{"compound": "amorphous Si₀.₉Al₀.₁O₁.₁₉N₀.₅₁/4H-SiC interface", "method": "r2SCAN with hybrid band edges", "remark": "a learned potential made the glass", "VBO (barrier for holes) [eV]": 1.681}